First-principles data

Ta3Mo5 in Imm2
functional: DFT-r2SCAN
unit cell volume: 262.3 Å³
number of atoms in the cell: 16

cubic ordered Sn₀.₅Si₀.₅C₂N₄ in #215
functional: TM
cell volume V: 340.9 Å³
number of atoms in the cell: 14
volume per atom: 24.35 Å³

monoclinic CsZn₄(BO₃)₃ in #13
functional: DFT-r2SCAN
cell volume (34 atoms): 445.1 Å³

monoclinic BaSr₄N₂Se₂ in #12
functional: DFT-r2SCAN
conventional cell volume (Z = 2): 493.7 Å³

Ag2HgGeSe2Te2 in Fmm2
functional: DFT-r2SCAN
volume of the conventional unit cell: 942.0 Å³
number of formula units Z: 4

tetragonal LaYTi₂O₅S₂ in #129
functional: DFT-r2SCAN
conventional cell volume (Z = 2): 341.7 Å³

monoclinic NbPtAg₃Pd in #6
functional: DFT-PBEsol
unit cell volume (6 atoms): 96.03 Å³

orthorhombic BaSr₃Pb₄Bi₄S₂ in #38
functional: DFT-PBEsol
volume of the conventional unit cell: 1002 Å³
number of formula units Z: 2